Calculated properties

La3Pd4 (R-3) | PBEsol | ΔEf: -0.78 eV/atom
Sr5Ba (P4/mmm) | PBEsol | ΔEf: 0.00 eV/atom
HfSe5 (Cmcm, No. 63) | PET-OMAD-S+D3(BJ) (machine-learned potential) | ΔEf: -0.66 eV/atom
K3Cu3P2 (R-3m, No. 166) | r²SCAN+rVV10 | ΔEf: -0.40 eV/atom
C4H5ErN2O7S (P21/c, No. 14) | r²SCAN+rVV10 | ΔEf: -1.21 eV/atom
Ir3Al (Imm2, No. 44) | r²SCAN | ΔEf: -0.42 eV/atom
IrCuGaAl (Cmme, No. 67) | r²SCAN | ΔEf: -0.56 eV/atom
TlNO3 (thallous nitrate) (R3m, No. 160) | PBEsol | ΔEf: -0.65 eV/atom; vs lab value: TlNO3 (Pnma): formation enthalpy -58.01 kcal/mol (298 K)